rhombohedral Ba$_3$LaRhO$_6$ in R-3c; r²SCAN; modulus of rigidity 49.3 GPa; modulus of elasticity in tension 128 GPa; ν 0.29; theoretical density 6.74 g/cm^3; bulk modulus 102 GPa; universal anisotropy 0.24
rhombohedral CsKIn$_2$F$_6$ in R3, (10-10) biaxial strain, ε = +0.8%; LDA; computed bandgap energy 2.93 eV
FeAu2In in Pmmm, -1.5% uniaxial strain along [100]; HSE (remark: doubtful); V/N 17.5 A^3/atom
Si5C in P3m1, at 2 GPa; r²SCAN; density of states within about 0.2 eV of the Fermi energy 0.079 states/eV per atom